formula; space group; case; theory; remark; result; experiment
triclinic C₂₂H₂₄O₈; No. 2; -; r2SCAN+rVV10; -; "effective mass of electrons at an angle of 3° to the crystallographic b axis 2.4 m0; effective mass of electrons at an angle of 15° to the normal of the (100) plane 13 m0; effective electron mass at 9° to the ab-plane normal 25 m0"; -
monoclinic intermetallic La₄RuGa; No. 15; -; r²SCAN; -; net magnetization 0.18 μ_B/atom; -
Bi2Ge2Te5; R3m; holes; r2SCAN+SOC; The undoped crystal's own electrons and holes change the coefficient by 10 μV/K or more up to 10¹⁹ per cm³ at 300 K, up to 10²⁰ at 600 K and up to 10²⁰ at 900 K, and the second set's often at heavier doping and lower temperature too. Those values, of which some even have their sign reversed, hang on the overlap, and on giving electrons and holes the same relaxation time. r2SCAN can close a real gap. HSE06 gives these bands no gap; "absolute Seebeck coefficient S(T = 600 K) at doping level N = 1e+19 cm⁻³ 2 μV K⁻¹; absolute Seebeck coefficient S(T = 600 K) at doping level N = 1e+20 cm⁻³ 35 μV K⁻¹; absolute Seebeck coefficient S(T = 600 K) at doping level N = 1e+21 cm⁻³ 30 μV K⁻¹"; -
monoclinic intermetallic Zr₂Pt₂Zn₃; No. 12; -; r²SCAN; -; "shear modulus 61.1 GPa; Young's modulus E 161 GPa; Poisson's ratio 0.32; ρ_calc 10.8 g/cm^3; B 147 GPa; universal anisotropy 0.27"; -
orthorhombic Zn₂Mg₂S₃Se; No. 35; -; PET-OMAD-S (machine-learned potential); -; volume 21.6 Å³/atom; -
tetragonal SnHgSe₂ (tin mercury selenide); No. 123; -; r²SCAN; -; E_form -0.28 eV/atom; -
CaPtAs; I41md; -; r²SCAN; -; "real part of the dielectric function at 633 nm -3.2; optical dielectric constant (imaginary part, 633 nm) 11"; -
Rb2PtCl6; Fm-3m; interstitial Rb, in the growth that favours it most; r2SCAN+rVV10 with HSE06 band edges; further charges may be stable; "formation energy at the VBM for charge state +1 0.28 eV; formation energy at the VBM for charge state 0 2.61 eV"; -
tetragonal ZrSnO₄ (zirconium tin oxide); No. 88; -; r2SCAN+SOC; -; SOC-corrected r2SCAN band gap 3.95 eV; -
Au(111) deposited on Si₂CN₄(100); -; -; r2SCAN+rVV10; this method failed a lab check: work of separation; work of interfacial separation 0.849 J m⁻²; -
LuAl3C3; P63/mmc; -; r²SCAN; -; "lutetium 5d occupation number per atom 2.0; lutetium 4f occupation number per atom 14; normalized first moment of the occupied Lu 4f projected density of states about the VBM -4.07 eV; aluminum 3p occupation number per atom 1.5; carbon 2p occupation number per atom 3.8; normalized first moment of the occupied C 2p projected density of states about the VBM -3.16 eV"; -
monoclinic Sr₂O₂F₂; No. 12; electron carriers; r2SCAN+SOC; -; "maximum power factor divided by relaxation time at room temperature 21 ×10¹⁰ W/(m K² s); maximum power factor divided by relaxation time at 600 K 51 ×10¹⁰ W/(m K² s); maximum power factor divided by relaxation time at 900 K 71 ×10¹⁰ W/(m K² s)"; -
trigonal IrLaSbO₆; No. 149; -; r²SCAN; -; "dE_g/dP -3.7 meV/GPa; theoretical bandgap volume deformation potential αV 0.52 eV; theoretical change in the smallest direct energy gap per unit volumetric strain 0.70 eV; slope of ln(magnetic moment) vs. ln(volume) 0.10; B 141 GPa"; -
orthorhombic CaHfP₂O₈; No. 62; -; r²SCAN; -; "me* along b 3.2 m0; effective electron mass in the a direction 18 m0; electron effective mass along c 25 m0"; -
hexagonal intermetallic Nb₂Fe₃Ir; No. 194; -; r²SCAN; -; DOS at the Fermi level 0.87 per eV per atom; -
trigonal BaV₂Cl₆ (barium vanadium chloride); No. 162; -; r2SCAN+U+rVV10 shifted to the HSE06 gap; -; "refractive index perpendicular to the c axis at 589 nm 1.78; refractive index along the c axis at 589 nm 1.77"; -
tetragonal Ru₂Ge₃; -; -; BEEF-vdW; -; E_form -0.29 eV/atom; -
rutile-type NiF₂; -; -; r2SCAN+U; -; theoretical band gap 4.77 eV; band gap 9.0 eV
tetragonal intermetallic SrLa₂Ga₂; No. 127; -; r²SCAN; -; "lanthanum electric field gradient (Vzz) 15.1 ×10²¹ V/m²; ηQ(La) 0.06; absolute value of eQV_zz/h at the lanthanum nucleus 75.2 MHz; highest NQR transition frequency for La 16.1 MHz"; -
trigonal intermetallic Sc₃MgZn₈; No. 156; -; r²SCAN; -; "small-sphere absorption in water over the 400–700 nm range 20 μm²/μm³; small-sphere absorption in water over the 700–1350 nm range 4.0 μm²/μm³"; -
Rb2AgIrF6; Fm-3m; -; HSE; -; theoretical band gap 3.62 eV; -
orthorhombic intermetallic Sc₃Ga₅; No. 62; -; r²SCAN; -; bulk modulus B 86 GPa; -
monoclinic Ni₂MnTe₃ (nickel manganese telluride); No. 11; -; r2SCAN+rVV10; -; "plasma frequency ωp 2.73 eV; rms electron group velocity at EF 3.18 ×10⁵ m/s; interconnect figure of merit ρλ 22.5 ×10⁻¹⁶ Ω m²; minimum unscreened plasma frequency 1.72 eV; largest principal plasma frequency 3.69 eV; resistivity scaling figure of merit ρλ for the best axis 12.7 ×10⁻¹⁶ Ω m²"; -
MgCdTe2; P3m1; holes; r2SCAN+SOC; The undoped crystal's own electrons and holes change the coefficient by 10 μV/K or more up to 10¹⁸ per cm³ at 900 K, and the second set's often at heavier doping and lower temperature too. Those values hang on the gap, and on giving electrons and holes the same relaxation time. r2SCAN usually makes a gap too narrow. HSE06 gives these bands a gap of 1.52 eV; "maximum power factor divided by relaxation time at room temperature 8.1 ×10¹⁰ W/(m K² s); maximum power factor divided by relaxation time at 600 K 20 ×10¹⁰ W/(m K² s); maximum power factor divided by relaxation time at 900 K 35 ×10¹⁰ W/(m K² s)"; -